Simulation summary

Q: What does r2SCAN meta-GGA give for BaAg₂In₅ (Immm)?
A: The rigidity modulus is 24.0 GPa, the Young modulus is 62.0 GPa, the Poisson's ratio is 0.29, the calculated density is 7.41 g/cm^3, the bulk modulus under hydrostatic loading is 49.4 GPa and the universal anisotropy is 0.18.